Computed values

Y3MnC3 [Cmcm] was studied in r²SCAN, where its work of adhesion to Al(111) by r2SCAN equals 1.59 J/m², its energy of the interface with Al(111) by r2SCAN equals 0.61 J/m² and its wetting ratio with Al(111) by r2SCAN equals 0.843.